With r2SCAN meta-GGA, we obtain for Sr2Au9Zn3 (C222, orthorhombic) a ΔHf of -0.47 eV atom⁻¹.